Calculated properties

| Formula | Symmetry | Method | Remark | Result |
|---|---|---|---|---|
| Mg14MnSn | Amm2 | r2SCAN | - | total spin moment 0.00 μB per formula unit |
| RbCuCoTe2 | I-4m2 | PBEsol+SOC | another spin order may be lower | total magnetic moment 2.41 μB/formula unit |
| B2 MnNi | Pm-3m | r2SCAN | - | magnetic moment 4.8 μB/formula unit |
| Ba2CuMn2As4 | Ibam | PBE | - | magnetic moment 0.01 μB per formula unit |
| Na6Mn2O5 | P4_2/mnm | r2SCAN | - | net magnetic moment 0.00 μB per formula unit |
| Ta7Te4 | I-4m2 | PBE | - | net magnetic moment 0.00 μB/formula unit |
| CrMn2Ni | P4/mmm | optB88-vdW | doubtful | magnetic moment 4.73 μB/formula unit |
| K2BaCr2O8 | R-3m | r2SCAN | - | magnetic moment per formula unit 0.00 μB |
| Ir3Ge5 | P2_1/c | r2SCAN | - | total magnetic moment 0.00 μB/formula unit |
| NiY2GeO6 | R-3 | HSE06 | another spin order may be lower | total spin moment per formula unit 2.0 μB |
| RbYS2 | P4/nmm | r2SCAN+rVV10 | - | total spin moment 0.00 μB per formula unit |
| LiPd6In8 | Pm-3m | r2SCAN | - | net moment per formula unit 0.00 μB |
| CaPt3 | Pm-3m | r2SCAN | - | magnetic moment 0.00 μB/formula unit |
| Cu3Zn2Al | P-3m1 | r2SCAN | - | net moment per formula unit 0.00 μB |
| Rb6MnO4 | P6_3mc | r2SCAN | - | total spin moment per formula unit 0.00 μB |
| Ti2CoRuPt2Al2 | C222 | HSE06 | another spin order may be lower | magnetic moment 2.06 μB per formula unit |
| TiV2O5 | Cc | r2SCAN+U | - | total spin moment per formula unit 0.00 μB |
| TlCd2SbTe4 | R-3m | r2SCAN+rVV10 | - | magnetic moment per formula unit 0.00 μB |
| Fe3Co3Ni2 | Fmmm | N12 | another spin order may be lower | magnetic moment 13.25 μB per formula unit |
| Eu(OCN)2 | Fdd2 | r2SCAN+rVV10 | - | magnetic moment 7.0 μB/formula unit |
| Li3Au13 | Amm2 | r2SCAN | - | magnetic moment per formula unit 0.00 μB |
| PbSbO2Cl | Cmcm | PBE | - | magnetic moment 0.00 μB/formula unit |
| Y2Fe2Ge2C | C2/m | r2SCAN | - | net magnetic moment 0.00 μB per formula unit |
| Hg3TeSe2 | Cc | r2SCAN | - | net magnetic moment 0.00 μB per formula unit |
| Ag2GeS3 | P2_1/c | r2SCAN | - | magnetic moment 0.00 μB/formula unit |
| CaPt2Cd | I4/mmm | r2SCAN | - | magnetic moment per formula unit 0.00 μB |
| AcPd2In3 | Cmcm | PBE | - | magnetic moment 0.00 μB per formula unit |
| InP3N6 | I-42d | r2SCAN | - | total magnetic moment 0.00 μB per formula unit |
| TlPbIn2Br6 | R3 | r2SCAN+rVV10 | - | magnetic moment per formula unit 0.00 μB |
| Co3Ti2Si | P-3m1 | r2SCAN | another spin order may be lower | total magnetic moment 3.00 μB per formula unit |
| CsCdScSe3 | Cmcm | r2SCAN+rVV10 | - | magnetic moment 0.00 μB per formula unit |
| Bi15Mg32AsO72 | P3 | r2SCAN | - | net magnetic moment per formula unit 0.00 μB |